{"formula": "Ba₂Sr₂P₂O", "sg": "I4/mmm", "case": "(001) biaxial strain, ε = +1%", "xc": "DFT (r2SCAN)", "remark": "without LO-TO splitting", "top optical phonon [cm⁻¹]": 322}
{"formula": "BiInSb₂Se₆", "sg": "Cm", "case": "free-standing 2D crystal, 2-layer stack", "xc": "MACE-MPA-0+D3(BJ) (machine-learned potential)", "cleavage energy [J/m²]": 0.3}
{"formula": "C₁₄H₁₃N₃O₂", "sg": "P1̄", "xc": "hybrid DFT (HSE06)", "theoretical least direct gap [eV]": 4.47, "theoretical band gap with spin-orbit coupling [eV]": 4.47}
{"formula": "CrVO4-type InPO₄", "xc": "DFT (r2SCAN)", "elastic constant (C44) [GPa]": 61.8, "elastic constant (C55) [GPa]": 73.0, "elastic constant (C66) [GPa]": 45.6}